Simulation summary

r2SCAN predicts that Cs3Ta(O2)4 (space group I-42m) has a strongest infrared line wavenumber of 405 cm^-1, an intensity of the strongest IR band of 630 km/mol, a total IR intensity of 2413 km/mol and a maximum polar LO phonon wavenumber of 882 cm^-1. r2SCAN gives monoclinic silver dithionate (space group P21/c) a strongest infrared line wavenumber of 1212 cm^-1, an intensity of the strongest IR band of 538 km/mol, a total IR intensity of 2190 km/mol and a maximum polar LO phonon wavenumber of 1270 cm^-1.